Computed values

## beryllium cadmium zinc phosphide (BeCdZn2P4) (P2_1, monoclinic)
HSE06, on the structure from r2SCAN, of the electrons alone, at long wavelengths results
birefringence in HSE06: 0.360
refractive index in HSE06: 3.488